Formula; Symmetry; System; Functional; Remark; Result
ZnCa₄; I4/m, no. 87; keeping the Sr₄Zn lattice; DFT (PBEsol); -; lowest optical phonon frequency at Γ (imaginary shown as negative) 62.96 cm^-1
TaLaPb₂O₆; R3̄, no. 148; -; DFT (PBEsol); -; "lowest optical phonon frequency at Γ (imaginary shown as negative) 56.44 cm^-1; one-third of the trace of the high-frequency dielectric tensor 6.173; long-wavelength refractive index n∞ averaged over polarisation directions 2.485; birefringence Δn (ne − no) 0.059"
NbAlO₄; F4̄3m, no. 216; -; DFT (PBEsol); -; "lowest optical phonon frequency at Γ (imaginary shown as negative) 49.63 cm^-1; one-third of the trace of the high-frequency dielectric tensor 2.314; long-wavelength refractive index n∞ averaged over polarisation directions 1.521; birefringence Δn (ne − no) 0.000"
ZnBaO₂; P3₁21, no. 152; -2% strain applied along the [11̄00] axis; rigid-ion Morse (force field); -; lowest optical phonon frequency at Γ (imaginary shown as negative) 87.66 cm^-1
YTl2InCl6; R3; -; DFT (PBEsol); -; "lowest optical phonon frequency at Γ (imaginary shown as negative) 33.10 cm^-1; one-third of the trace of the high-frequency dielectric tensor 3.693; long-wavelength refractive index n∞ averaged over polarisation directions 1.922; birefringence Δn (ne − no) -0.039"
Au3Hg2; I4/mmm; -; HSE06 hybrid DFT; -; lowest optical phonon frequency at Γ (imaginary shown as negative) 26.00 cm^-1
Al₂In₄As₃Sb₃; P3m1, no. 156; -; r2SCAN meta-GGA; -; lowest optical phonon frequency at Γ (imaginary shown as negative) 26.29 cm^-1
BaO₂; Cmcm, no. 63; -; PET-OMat-S (machine-learned potential); doubtful: it relaxed to a cell whose proportions differ from the given one's by over 8%; lowest optical phonon frequency at Γ (imaginary shown as negative) 89.55 cm^-1
NbZrC; P6̄2m, no. 189; -; DFT (PBEsol); -; lowest optical phonon frequency at Γ (imaginary shown as negative) -197.6 cm^-1
GaAl2P3; C222; -; DFT (PBEsol); -; "lowest optical phonon frequency at Γ (imaginary shown as negative) 101.8 cm^-1; orientation-averaged phonon thermal conductivity at 300 K 33.42 W m⁻¹ K⁻¹; Tr(κL)/3 at 300 K with zero isotopic mass variance 34.00 W m⁻¹ K⁻¹"
Hg₅ZnS₂Te₄; P3m1, no. 156; -; DFT (PBEsol); -; lowest optical phonon frequency at Γ (imaginary shown as negative) 14.55 cm^-1
SrCaAlGa; F-43m; -; DFT (PBEsol); -; lowest optical phonon frequency at Γ (imaginary shown as negative) 90.32 cm^-1
AlFe₂Si₂; P3̄m1, no. 164; -; r2SCAN meta-GGA; -; lowest optical phonon frequency at Γ (imaginary shown as negative) 164.9 cm^-1
PtCs₂F₂Br₂; Pmm2, no. 25; -; DFT (PBEsol); -; "lowest optical phonon frequency at Γ (imaginary shown as negative) 45.45 cm^-1; one-third of the trace of the high-frequency dielectric tensor 2.891; long-wavelength refractive index n∞ averaged over polarisation directions 1.700"
Fe₂MgSiP; I4mm, no. 107; keeping the CdFe₂SiP lattice; SevenNet-l3i5 (machine-learned potential); -; lowest optical phonon frequency at Γ (imaginary shown as negative) 150.7 cm^-1
Co₂WTa₃; Fmm2, no. 42; -; HSE06 hybrid DFT; -; lowest optical phonon frequency at Γ (imaginary shown as negative) 83.40 cm^-1
B₃As₂Sb; P3m1, no. 156; under biaxial strain of -1.5% in the (101̄0) plane; r2SCAN meta-GGA; -; "lowest optical phonon frequency at Γ (imaginary shown as negative) 101.8 cm^-1; orientation-averaged phonon thermal conductivity at 300 K 351.6 W m⁻¹ K⁻¹; lattice thermal conductivity κ⊥ (normal to c) at 300 K 425.6 W m⁻¹ K⁻¹; c-axis κ_lat at 300 K 203.6 W m⁻¹ K⁻¹; Tr(κL)/3 at 300 K with zero isotopic mass variance 425.0 W m⁻¹ K⁻¹"
YLa₂O₃; P3̄m1, no. 164; under biaxial strain of +2.4% in the (0001) plane; MACE-MPA-0 (machine-learned potential); -; lowest optical phonon frequency at Γ (imaginary shown as negative) 94.20 cm^-1
GaHf₂C; R3̄m, no. 166; -; HSE06 hybrid DFT; -; lowest optical phonon frequency at Γ (imaginary shown as negative) 117.3 cm^-1
In₅Sr; P6/mmm, no. 191; -; DFT (PBEsol); -; lowest optical phonon frequency at Γ (imaginary shown as negative) 34.31 cm^-1
ordered Hg₀.₇₅Cd₀.₂₅S₀.₅Se₀.₅; Cmm2, no. 35; -; PET-OMAD-S (machine-learned potential); -; lowest optical phonon frequency at Γ (imaginary shown as negative) 15.60 cm^-1
ZrTe₂; R3̄m, no. 166; -; optB86b-vdW; -; lowest optical phonon frequency at Γ (imaginary shown as negative) 96.35 cm^-1
GaTi₂C; R3m, no. 160; -; HSE06 hybrid DFT; -; lowest optical phonon frequency at Γ (imaginary shown as negative) 118.1 cm^-1
SnZr2Se3S3; P1; -; rVV10; -; lowest optical phonon frequency at Γ (imaginary shown as negative) 35.61 cm^-1